Simulation summary

We ran r2SCAN+U on F8 Sn2 Tl1 V1 in P-1 and found that its magnetic moment is 0.17 μB/atom.
We ran r2SCAN+U on Sr2PbO4-type manganese orthogermanate and found that its magnetic moment is 0.00 μB/atom.
We ran r2SCAN+rVV10 on K3 Np1 S6 Y2 in C2/m and found that its magnetic moment is 0.00 μB/atom.
We ran PBE+U on Y4Fe2TiO10 in I4/mmm and found that its magnetic moment is 0.00 μB/atom.
When C15 N1 Si16 in Cm is calculated with HSEsol, the magnetic moment is 0.00 μB/atom.
When C₁₀H₂₄N₂NiO₆ in C2 (at 2 GPa) is calculated with SCAN, the magnetic moment is 0.05 μB/atom.
We ran PBEsol on Cd1 Ni2 in Pnma and found that its magnetic moment is 0.06 μB/atom.
We ran PBEsol on Li2RuCl6 in R-3 and found that its magnetic moment is 0.22 μB/atom.
We ran r2SCAN+rVV10 on Al2 Bi1 Rh2 in Pmma and found that its magnetic moment is 0.00 μB/atom.
We ran r2SCAN on Ce1 Co1 N1 Si1 in P4/nmm and found that its magnetic moment is 0.00 μB/atom.
When BaSrPuN3 in C2/c is calculated with r2SCAN, the magnetic moment is 0.50 μB/atom.
We ran HSEsol on F6 Ni1 Sn1 in R-3 (at 2.5 GPa) and found that its magnetic moment is 0.25 μB/atom.